Computed values

DFT-HSE06 gives Hg4Se3S (#154) a calculated VBM–CBM gap of 1.97 eV.